crystal; space group; functional; remark; result
Ag6N2O6SeS; #146; DFT-r2SCAN; -; "cell volume (hexagonal axes) 697.6 Å³; number of atoms in the cell 48; volume per atom 14.53 Å³"
SrZnSbH; #186; DFT-HSE06; -; unit cell volume (8 atoms) 175.9 Å³
Y2MgNi2; P4/mbm; DFT-r2SCAN; -; cell volume (Z = 2) 202.0 Å³
KYSiSe4; #4; r2SCAN+rVV10; -; "unit cell volume 383.7 Å³; number of formula units Z 2; volume per atom 27.41 Å³"
RbCaSbBr6; P312; DFT (LDA); doubtful: it relaxed to a cell whose proportions differ from the given one's by over 8%; "cell volume 309.5 Å³; number of atoms in the cell 9; volume per atom 34.39 Å³"
2H-BaMnO3; #194; DFT-PBEsol; -; "cell volume 133.3 Å³; number of atoms in the cell 10"
Heusler NbRu2Ga; Fm-3m; DFT-r2SCAN; -; "unit-cell volume 233.4 Å³; number of formula units Z 4"
SrTaSbO6; #216; DFT-PBEsol; -; "unit-cell volume 488.6 Å³; number of atoms in the cell 36; volume per atom 13.57 Å³"
Ag4TeS5; #87; DFT-PBEsol; -; "conventional cell volume 369.7 Å³; number of atoms in the cell 20"
CsCaHClF; #47; MS0; -; "unit-cell volume (Z = 1) 122.2 Å³; volume per atom 24.44 Å³"
Po6Bi4As2Se3; C2/m; rev-vdW-DF2; -; unit cell volume (30 atoms) 976.5 Å³
Ni2MnGeO6; #146; r2SCAN+U; -; "unit cell volume (hexagonal axes) 286.8 Å³; number of formula units Z 3"
InB7P8; #25; r2SCAN+D3(BJ); -; "unit cell volume 282.2 Å³; number of atoms in the cell 16"
PbGeSi14; P-42m; DFT-PBEsol; -; "unit-cell volume 342.1 Å³; number of formula units Z 1"
LaVGeN; #129; vdW-DF3-opt2; -; "conventional cell volume 133.5 Å³; number of formula units Z 2"
GdCuO3; #62; DFT-r2SCAN; -; unit-cell volume (Z = 4) 232.3 Å³